compound  space group  functional  remark  result
Cr3Fe3Ir2N2  Fmmm  HSE06  doubtful  volume of the unit cell 506.8 Å³; number of formula units Z 4
ordered LaAlSe0.5S1.5  Cm  PBEsol  -  unit cell volume 354.3 Å³; number of atoms in the cell 16; volume per atom 22.15 Å³
Sr2SH2  I4/mmm  MS2  -  volume of the conventional unit cell (10 atoms) 189.7 Å³
GaAl4N2As3  I-4m2  PET-OMAD-S (machine-learned potential)  -  cell volume (20 atoms) 337.8 Å³
beta-tellurium trioxide  -  HSE12  -  unit cell volume (hexagonal axes, 24 atoms) 274.1 Å³
Sr2Ir3Sn  R-3m  r²SCAN  -  cell volume (hexagonal axes) 368.5 Å³; number of atoms in the cell 18; volume per atom 20.47 Å³
Cs2Rb2V3F10  I4/mmm  r2SCAN+U  -  volume of the conventional unit cell 557.3 Å³; number of formula units Z 2
kotulskite (palladium monotelluride)  P63/mmc  r2SCAN+rVV10  -  unit-cell volume (4 atoms) 85.96 Å³; volume per atom 21.49 Å³